First-principles data

crystal  symmetry  system  theory  result
MgMnTeO6  P312  at 300 K  r2SCAN+U  median group velocity of heat-carrying phonons along the direction of highest thermal conductivity 3.1 km s⁻¹; median lifetime of phonons carrying heat along the best-conducting direction 11 ps
TlIn3S5  No. 12  at 300 K  r2SCAN meta-GGA  median group velocity of heat-carrying phonons along the direction of highest thermal conductivity 1.2 km s⁻¹; median lifetime of phonons carrying heat along the best-conducting direction 1.7 ps
BaCo3O6  No. 12  at 300 K  r2SCAN+U  median group velocity of heat-carrying phonons along the direction of highest thermal conductivity 3.8 km s⁻¹; median lifetime of phonons carrying heat along the best-conducting direction 6.3 ps
LiH2C5O4  No. 2  at 300 K  r2SCAN meta-GGA  thermal-conductivity-weighted median phonon group velocity 2.5 km s⁻¹
K2PbP4O12  I-4  at 300 K  r2SCAN meta-GGA  thermal-conductivity-weighted median phonon group velocity 2.1 km s⁻¹
hexagonal BaAl2O4  P63  at 300 K  r2SCAN meta-GGA  median speed of heat-carrying phonons along the lowest-κ direction 1.0 km s⁻¹; median lifetime of heat-carrying phonons along the direction of lowest thermal conductivity 0.60 ps
MnF4  I41/a  at 600 K  r2SCAN+U  median speed of heat-carrying phonons along the lowest-κ direction 1.7 km s⁻¹; median lifetime of heat-carrying phonons along the direction of lowest thermal conductivity 4.8 ps
Ba2Bi2O2Se3  No. 12  at 300 K  r2SCAN+rVV10  median speed of heat-carrying phonons along the lowest-κ direction 1.0 km s⁻¹; median lifetime of heat-carrying phonons along the direction of lowest thermal conductivity 12 ps
In2MoSbO8  No. 65  at 300 K  r2SCAN+U  median speed of heat-carrying phonons along the lowest-κ direction 2.8 km s⁻¹; median lifetime of heat-carrying phonons along the direction of lowest thermal conductivity 13 ps
SrVO3Cl  No. 62  at 600 K  r2SCAN meta-GGA  median group velocity of heat-carrying phonons along the direction of highest thermal conductivity 3.4 km s⁻¹; median lifetime of phonons carrying heat along the best-conducting direction 0.28 ps
AgGa3As2Se2  No. 115  at 600 K  r2SCAN meta-GGA  median speed of heat-carrying phonons along the lowest-κ direction 1.6 km s⁻¹; median lifetime of heat-carrying phonons along the direction of lowest thermal conductivity 17 ps
ZrNI  No. 166  at 600 K  r2SCAN+rVV10  median speed of heat-carrying phonons along the lowest-κ direction 1.7 km s⁻¹; median lifetime of heat-carrying phonons along the direction of lowest thermal conductivity 61 ps
RbMo(SO4)2  No. 147  at 300 K  r2SCAN+U  median speed of heat-carrying phonons along the lowest-κ direction 1.6 km s⁻¹
BaPt(PO4)2  C2/m  at 300 K  r2SCAN meta-GGA  median group velocity of heat-carrying phonons along the direction of highest thermal conductivity 2.1 km s⁻¹
ZnInMoF6  No. 149  at 300 K  r2SCAN+U  median speed of heat-carrying phonons along the lowest-κ direction 0.92 km s⁻¹; median lifetime of heat-carrying phonons along the direction of lowest thermal conductivity 3.2 ps
Sc2GeBr2  No. 166  at 300 K  r2SCAN+rVV10  median speed of heat-carrying phonons along the lowest-κ direction 1.2 km s⁻¹; median lifetime of heat-carrying phonons along the direction of lowest thermal conductivity 39 ps